DFT results

Crystal  Symmetry  Theory  Remark  Result
ZrCoRhIn  #216  DFT-r2SCAN  -  unit cell volume 262.1 Å³; number of atoms in the cell 16
Cu3Ir4  I4/mmm  DFT-r2SCAN  -  conventional cell volume (14 atoms) 185.7 Å³; volume per atom 13.27 Å³
SrAgIrF6  #163  DFT-r2SCAN  -  volume of the unit cell (Z = 2) 253.4 Å³
Sc2CdGa2  #127  DFT-PBEsol  -  unit-cell volume 190.4 Å³; number of formula units Z 2
CdZn3S2Se2  Cmm2  PBEsol+D3  -  conventional cell volume 350.1 Å³; number of formula units Z 2; volume per atom 21.88 Å³
BaCaTi2O6  #225  DFT-PBEsol  -  unit cell volume 478.2 Å³; number of formula units Z 4
B2 RhY  -  DFT-PBEsol  -  unit-cell volume 38.71 Å³; number of formula units Z 1
La3Ga3Al2SnO14  P321  DFT-r2SCAN  -  cell volume V 302.2 Å³; number of formula units Z 1
silicon dibromide (SiBr2)  #148  r2SCAN+D4  -  volume of the conventional unit cell (hexagonal axes) 1860 Å³; number of formula units Z 18
ZrV2N3  #71  DFT-r2SCAN  -  unit cell volume 122.9 Å³; number of formula units Z 2
Hf3TiSn2  #42  OFR2  -  unit cell volume 503.6 Å³; number of formula units Z 4; volume per atom 20.98 Å³
CoPt  Pmma  DFT-PBEsol  not the ground state  volume of the conventional unit cell 51.77 Å³; number of atoms in the cell 4; volume per atom 12.94 Å³
PbBi2O6  #162  AM05  -  cell volume V 145.3 Å³; number of atoms in the cell 9
CsKBr2  R-3m  r2SCAN+SOC  -  unit cell volume (hexagonal axes) 505.1 Å³; number of formula units Z 3
rutile platinum dioxide  -  DFT-PBEsol  -  unit cell volume (Z = 2) 65.43 Å³
Ca5As3  #193  r2SCAN+rVV10  -  unit cell volume 416.5 Å³; number of atoms in the cell 16
WSb2  #58  DFT-PBEsol  -  unit cell volume (Z = 2) 134.6 Å³
ScBiTe  #129  DFT (LDA)  -  cell volume V 154.3 Å³; number of formula units Z 2
La6Mg23S  #225  DFT-r2SCAN  -  cell volume V (Z = 4) 3108 Å³
rock salt yttrium nitride  #225  DFT-PBE  -  volume of the unit cell (Z = 4) 118.0 Å³
CaRu2SiGe  #107  DFT-PBEsol  -  unit cell volume 171.5 Å³; number of formula units Z 2; volume per atom 17.15 Å³
Al4PAsSb2  Cm  PBE+D3(BJ)  -  unit cell volume 401.1 Å³; number of formula units Z 2
coesite (silica)  -  non-SCC DFTB (tight binding)  -  cell volume V 528.7 Å³; number of atoms in the cell 48; volume per atom 11.01 Å³
Hg2ZnTe3  #5  DFT-PBEsol  -  cell volume V (12 atoms) 341.1 Å³
CdZnS2  P3m1  DFT (LDA)  -  unit cell volume 168.0 Å³; number of atoms in the cell 8
C8H9NSe  #2  rVV10  -  unit cell volume (Z = 2) 391.2 Å³; volume per atom 10.29 Å³
Li8NbO6  R-3  DFT-PBE  -  volume of the conventional unit cell (hexagonal axes, 45 atoms) 397.7 Å³
Li12Au4SO11  #38  MACE-MPA-0 (machine-learned potential)  -  unit cell volume 655.5 Å³; number of formula units Z 2
ZnO  R3m  DFT-HSE06  -  unit cell volume (hexagonal axes, Z = 9) 214.9 Å³
KNiGaF6  #149  PET-OMat-S (machine-learned potential)  -  unit cell volume 140.3 Å³; number of formula units Z 1
Sc3AlC3  Pnma  DFT-r2SCAN  -  cell volume V 357.6 Å³; number of atoms in the cell 28; volume per atom 12.77 Å³
Nb5WSn2  P-4m2  DFT-PBEsol  -  cell volume 142.4 Å³; number of atoms in the cell 8